DFT results

At the MACE-MPA-0 (machine-learned potential) level, zinc-blende beryllium oxide shows a unit cell volume of 56.24 Å³, a number of formula units Z of 4 and a volume per atom of 7.030 Å³.
According to PET-MAD-S 1.6 (machine-learned potential), Si₃GeSn₂ (Imm2) has a cell volume of 301.9 Å³ and a number of atoms in the cell of 12.